MoZn$_{2}$SrN$_{4}$ (P3$_{1}$21, No. 152) was studied in r²SCAN, where its heat of formation equals -0.64 eV per atom.
Al$_{3}$Pt$_{2}$Ca (C2/m, No. 12) was studied in r²SCAN, where its heat of formation equals -1.00 eV per atom.
Within r²SCAN, Ga$_{7}$Co$_{5}$La (Imm2, No. 44) is found to have a heat of formation of -0.27 eV per atom.
CuCr$_{3}$TiTe$_{8}$ (R3m, No. 160) was studied in r²SCAN, where its heat of formation equals -0.47 eV per atom.
Within r²SCAN+rVV10, Eu$_{2}$Ba$_{2}$SbAsO (I4mm, No. 107) is found to have a heat of formation of -1.91 eV per atom.
CdTlClF$_{2}$ (P4mm, No. 99) was studied in r²SCAN+rVV10, where its heat of formation equals -1.95 eV per atom.
Cr$_{2}$GaScO$_{6}$ (R3, No. 146) was studied in r²SCAN+U, where its heat of formation equals -2.68 eV per atom.
Within HSE06, CrZrSi$_{4}$C$_{6}$ (Pmm2, No. 25) (remark: doubtful: it includes the strain energy of another functional's geometry) is found to have a heat of formation of 0.01 eV per atom.